DFT results

crystal  symmetry  lab value  theory  remark  spin moment per Ho atom [Bohr magnetons]
hcp holmium  P6<sub>3</sub>/mmc, no. 194  ordered moment 9.5 μB (hexagonal, for Ho, neutron diffraction)  vdW-DF-cx  4f moments left out  0.00